First-principles data

compound  space group  functional  result
Tb6CoTe2  Pmc21, #26  r2SCAN+rVV10  E_hull 3 meV atom⁻¹; Fermi-level density of states 0.68 per eV per atom; bare linear specific-heat coefficient γb 14.49 mJ/(mol K²); crystallographic density Dx 8.92 g/cm^3; μ_net without 4f moments 0.00 μB per formula unit; DFT+SOC formation energy -0.764 eV atom⁻¹
La3CoSi3  C2/m, #12  DFT (r2SCAN)  E_hull 64 meV atom⁻¹; cohesive energy of the solid 5.03 eV atom⁻¹; Fermi-level density of states 0.53 per eV per atom; bare linear specific-heat coefficient γb 8.68 mJ/(mol K²); crystallographic density Dx 5.69 g/cm^3
Zr2SiAsTe2  P-4m2, #115  r2SCAN+rVV10  E_hull 14 meV atom⁻¹; cohesive energy of the solid 5.12 eV atom⁻¹; Fermi-level density of states 0.23 per eV per atom; bare linear specific-heat coefficient γb 3.24 mJ/(mol K²); crystallographic density Dx 6.42 g/cm^3; DFT+SOC formation energy -0.976 eV atom⁻¹
BaMgGa2Al  I-4m2, #119  DFT (r2SCAN)  E_hull 0.0 meV atom⁻¹; cohesive energy of the solid 3.03 eV atom⁻¹; Fermi-level density of states 0.34 per eV per atom; bare linear specific-heat coefficient γb 4.05 mJ/(mol K²); crystallographic density Dx 4.56 g/cm^3
TaFeB  P-62m, #189  DFT (r2SCAN)  E_hull 32 meV atom⁻¹; cohesive energy of the solid 6.84 eV atom⁻¹; Fermi-level density of states 0.39 per eV per atom; bare linear specific-heat coefficient γb 2.76 mJ/(mol K²); crystallographic density Dx 12.49 g/cm^3; DFT+SOC formation energy -0.567 eV atom⁻¹
Y2ScAg3  P4/mmm, #123  DFT (r2SCAN)  E_hull 10 meV atom⁻¹; cohesive energy of the solid 3.77 eV atom⁻¹; Fermi-level density of states 0.60 per eV per atom; bare linear specific-heat coefficient γb 8.46 mJ/(mol K²); crystallographic density Dx 6.73 g/cm^3
Li4Mg2PbSn  P-4m2  DFT (r2SCAN)  E_hull 4 meV atom⁻¹; cohesive energy of the solid 2.34 eV atom⁻¹; Fermi-level density of states 0.07 per eV per atom; bare linear specific-heat coefficient γb 1.20 mJ/(mol K²); crystallographic density Dx 4.22 g/cm^3; DFT+SOC formation energy -0.373 eV atom⁻¹
MgZnAl4  Pmmm, #47  DFT (r2SCAN)  E_hull 83 meV atom⁻¹; cohesive energy of the solid 2.89 eV atom⁻¹; Fermi-level density of states 0.37 per eV per atom; bare linear specific-heat coefficient γb 5.28 mJ/(mol K²); crystallographic density Dx 3.26 g/cm^3
Mg2PtZn3  R-3m, #166  DFT (r2SCAN)  E_hull 0.0 meV atom⁻¹; cohesive energy of the solid 2.74 eV atom⁻¹; Fermi-level density of states 0.27 per eV per atom; bare linear specific-heat coefficient γb 3.78 mJ/(mol K²); crystallographic density Dx 7.66 g/cm^3; DFT+SOC formation energy -0.477 eV atom⁻¹
Sc2Zr5Al  Amm2, #38  DFT (r2SCAN)  E_hull 83 meV atom⁻¹; cohesive energy of the solid 5.09 eV atom⁻¹; Fermi-level density of states 1.00 per eV per atom; bare linear specific-heat coefficient γb 18.80 mJ/(mol K²); crystallographic density Dx 5.26 g/cm^3
CaCrFeP2  I-4m2, #119  DFT (r2SCAN)  E_hull 74 meV atom⁻¹; cohesive energy of the solid 4.15 eV atom⁻¹; Fermi-level density of states 0.21 per eV per atom; bare linear specific-heat coefficient γb 2.45 mJ/(mol K²); crystallographic density Dx 4.23 g/cm^3
BaCaPd4In2  P-6m2, #187  DFT (r2SCAN)  E_hull 26 meV atom⁻¹; cohesive energy of the solid 3.86 eV atom⁻¹; Fermi-level density of states 0.42 per eV per atom; bare linear specific-heat coefficient γb 7.84 mJ/(mol K²); crystallographic density Dx 7.41 g/cm^3
Hf2CoIr  Fm-3m  DFT (r2SCAN)  E_hull 0.0 meV atom⁻¹; cohesive energy of the solid 6.89 eV atom⁻¹; Fermi-level density of states 0.29 per eV per atom; bare linear specific-heat coefficient γb 2.72 mJ/(mol K²); crystallographic density Dx 15.02 g/cm^3; DFT+SOC formation energy -0.757 eV atom⁻¹
NaCePu2Se4  P2/m  r2SCAN+rVV10  E_hull 15 meV atom⁻¹; cohesive energy of the solid 4.88 eV atom⁻¹; Fermi-level density of states 0.49 per eV per atom; bare linear specific-heat coefficient γb 9.20 mJ/(mol K²); crystallographic density Dx 7.66 g/cm^3; DFT+SOC formation energy -1.881 eV atom⁻¹
IrPt3Ge4  Pm, #6  DFT (r2SCAN)  E_hull 2 meV atom⁻¹; cohesive energy of the solid 5.42 eV atom⁻¹; Fermi-level density of states 0.27 per eV per atom; bare linear specific-heat coefficient γb 5.04 mJ/(mol K²); crystallographic density Dx 13.76 g/cm^3; DFT+SOC formation energy -0.431 eV atom⁻¹
TaFeRhGa  F-43m, #216  DFT (r2SCAN)  E_hull 37 meV atom⁻¹; cohesive energy of the solid 5.65 eV atom⁻¹; Fermi-level density of states 0.30 per eV per atom; bare linear specific-heat coefficient γb 2.88 mJ/(mol K²); crystallographic density Dx 12.06 g/cm^3; DFT+SOC formation energy -0.430 eV atom⁻¹